At the PET-OMAD-S (machine-learned potential) level, the calcium cadmium fluoride CaCd3F8 (space group Pm-3m) shows a unit-cell volume of 157.4 Å³ and a number of atoms in the cell of 12.

At the DFT-r2SCAN level, Zn4SeTe3 (space group Cmmm) shows a unit-cell volume (16 atoms) of 357.7 Å³ and a volume per atom of 22.36 Å³.

According to DFT-r2SCAN, Cr2Fe (space group P-3m1) has a unit cell volume of 33.88 Å³, a number of formula units Z of 1 and a volume per atom of 11.29 Å³.

At the DFT-PBEsol level, CuBiO2 (space group C2/m) shows a unit cell volume of 269.4 Å³, a number of formula units Z of 4 and a volume per atom of 16.84 Å³.